Computed values

DFT-r2SCAN gives SrLaAuSTe₂ (space group Cmcm) a volume of the unit cell of 706.4 Å³, a number of formula units Z of 4 and a volume per atom of 29.43 Å³.

DFT (LDA) gives Zr₂CuAs₄ (space group P-4m2) a cell volume of 123.4 Å³, a number of formula units Z of 1 and a volume per atom of 17.63 Å³.

DFT-HSE06 predicts that Ba₃SrCaO₅ (space group Cm) has a volume of the conventional unit cell of 377.8 Å³ and a number of formula units Z of 2.

r2SCAN+D3(BJ) gives LaSiTe₃ (space group P-31m) a volume of the unit cell of 365.2 Å³, a number of formula units Z of 2 and a volume per atom of 36.52 Å³.

DFT-r2SCAN gives SrSn₃ (space group R-3m) a conventional cell volume (hexagonal axes, Z = 12) of 1425 Å³ and a volume per atom of 29.69 Å³.

r2SCAN+rVV10 gives Ru₅Ni (space group P-6m2) a conventional cell volume (Z = 1) of 77.92 Å³.

DFT-PBE predicts that Ba₂SnTiO₆ (space group P4mm) has a cell volume V (10 atoms) of 140.9 Å³.

DFT-PBE gives K₂TaNbO₆ (space group Fm-3m) a cell volume (40 atoms) of 522.5 Å³ and a volume per atom of 13.06 Å³.

rVV10 predicts that C₄H₁₂Cl₂PtS₂ (space group P2₁/c) has a volume of the conventional unit cell (42 atoms) of 479.1 Å³.

r2SCAN+rVV10 predicts that Gd₄PbSb₂ (space group I-42d) has a volume of the unit cell of 806.7 Å³ and a number of formula units Z of 4.

DFT-PBEsol gives GaSb (space group R-3m) (remark: doubtful: the k-mesh, or the interpolation on it, may be too coarse) a unit cell volume (hexagonal axes, 6 atoms) of 137.4 Å³ and a volume per atom of 22.90 Å³.

DFT-PBEsol gives NbFeIrNi (space group Pmmm) a unit cell volume of 51.90 Å³ and a number of formula units Z of 1.